First-principles data

DFT (r2SCAN) predicts that Pt₄Se₃SO₁₆ in Imm2, no. 44 has a conventional cell volume of 572.9 Å³, a number of atoms in the cell of 48 and a volume per atom of 11.93 Å³.

DFT (r2SCAN) predicts that Cs₃MnO₃ in P1̄, no. 2 has a conventional cell volume (Z = 2) of 329.7 Å³.